DFT results

According to DFT (r2SCAN), Y2FeCo2 (space group Immm, No. 71) has a net spin moment of 0.00 μ_B/atom. According to DFT (r2SCAN), Rh2VGe (space group I4/mmm, No. 139) has a V_zz(Ge) of 1.59 ×10²¹ V/m², an EFG asymmetry parameter η at the Ge site of 0.81, an absolute value of the nuclear quadrupole coupling constant of germanium of 7.53 MHz and a maximum germanium nuclear quadrupole resonance (NQR) frequency of 1.18 MHz. According to DFT (r2SCAN), NaGd3Ti2Sb2O14 (space group C2/m, No. 12) has an electron effective mass at 15° from the normal to the bc plane of 1.9 m0, an electron mass parallel to the b-axis of 2.2 m0 and an electron effective mass at 15° from the c axis of 2.9 m0. At the DFT-PBEsol level, Mn8Zn (space group I4/mmm, No. 139) shows a spin polarization near the Fermi level of 40.81 %. According to r2SCAN, harmonic, ZrVMo (space group Imma, No. 74) has a softest optical mode frequency at the Γ point (r2SCAN, negative for an unstable mode) of 161 cm^-1, a highest zone-centre mode frequency from r²SCAN, neglecting LO–TO splitting of 320 cm^-1, a DFT (r2SCAN) frequency of the lowest-lying period-doubling lattice mode (imaginary taken as negative) of 91 cm^-1, a wavenumber of the largest imaginary mode at the r²SCAN level (written as negative, 0 if absent) of 0 cm^-1, a highest frequency in the r²SCAN phonon dispersion of 320 cm^-1 and a first moment of the normalized r2SCAN phonon density of states of 180 cm^-1. According to DFT (r2SCAN), SrTiSn3 (space group P63/mmc, No. 194) has an absolute value of the nuclear quadrupole coupling constant of titanium of 16.1 MHz, a maximum titanium nuclear quadrupole resonance (NQR) frequency of 3.45 MHz, a V_zz(Sn) of 6.72 ×10²¹ V/m² and an EFG asymmetry parameter η at the Sn site of 0.85. At the r2SCANh level, Tm2Te4O11 (space group C2/c, No. 15) shows an ion-clamped dielectric constant of 4.24, a wavenumber of the lowest optical phonon at the Γ point of 40 cm^-1 and a max. Gamma-point phonon frequency (incl. LO/TO splitting) of 836 cm^-1. According to r2SCAN+U, GdMnGe2O7 (space group Cmme, No. 67) (at T = 600 K) has a κ_ph ∥ a of 3.2 W m⁻¹ K⁻¹, a κ_L along b of 3.2 W m⁻¹ K⁻¹ and a κ_L along c of 4.2 W m⁻¹ K⁻¹. At the DFT-PBEsol level, CaRhGeSi2 (space group I4mm, No. 107) shows a D(E) averaged from about 0.2 eV below to about 0.2 eV above E_F of 0.370 states/eV per atom, an orientationally averaged unscreened plasma frequency of 4.295 eV, a Drude ħω_p (ab-plane component) of 4.209 eV, an unscreened plasma frequency along c of 4.462 eV, a (ρλ)_avg over directions of 16.20 10⁻¹⁶ Ω m² and a basal-plane resistivity scaling figure of merit (ρ_0λ) of 16.54 10⁻¹⁶ Ω m². According to DFT (r2SCAN), Ba3Zn4Sn4 (space group Immm, No. 71) (remark: metallic, and in good metals electrons carry most of the heat) has a bulk-to-shear modulus ratio of 1.47, a longitudinal acoustic velocity of 3.70 km/s, a shear-wave speed c_s of 2.21 km/s, a v_m of 2.44 km/s, a θ_Debye of 237 K and an amorphous limit of the lattice thermal conductivity of 0.48 W m⁻¹ K⁻¹. At the DFT-PBEsol level, In substituting for Mg in MgZn2S2Se (space group Cm) (1 in 6) (remark: doubtful: the cell isn't fully relaxed) shows a total magnetic moment per cell of 0.889 μ_B and a maximum local spin moment of 0.194 μ_B. According to DD-PBE0, YBiO2I2 (space group P4mm) (+3% biaxial strain in the (001) plane, other dimensions held) has a calculated minimum direct band gap of 3.082 eV. At the r2SCAN+SOC level, electrons in double perovskite Sr2AlSbO6 shows a Seebeck coefficient at 600 K and a carrier concentration of 1e+18 cm⁻³ of -441 μV K⁻¹, a Seebeck coefficient at 600 K and a carrier concentration of 1e+19 cm⁻³ of -248 μV K⁻¹ and a Seebeck coefficient at 600 K and a carrier concentration of 1e+20 cm⁻³ of -90 μV K⁻¹. At the r2SCAN+U level, Bi3FeO7 (space group P21, No. 4) shows a Bi rms displacement from equilibrium along a, ⟨u_a²⟩^(1/2), at 298 K of 0.079 angstrom, a r.m.s. amplitude of vibration of bismuth parallel to the b axis at 298 K of 0.081 angstrom, an rms vibrational amplitude of bismuth in the c direction at 298 K of 0.085 angstrom, a Fe rms displacement from equilibrium along a, ⟨u_a²⟩^(1/2), at 298 K of 0.077 angstrom, a r.m.s. amplitude of vibration of iron parallel to the b axis at 298 K of 0.080 angstrom and an rms vibrational amplitude of iron in the c direction at 298 K of 0.080 angstrom. According to r2SCAN+rVV10 shifted to the HSE06 gap, TlUOBr4 (space group C2/m, No. 12) has a n(0) of 2.08, an ion-clamped dielectric constant of 4.31, a n at 589 nm of 2.16, a long-wavelength Δn of 0.145, a 589 nm birefringence of 0.186 and an Abbe number of 16. According to r2SCAN+U, Na3Y2MoO6 (space group C2/m) has an enthalpy of formation of -2.72 eV atom⁻¹.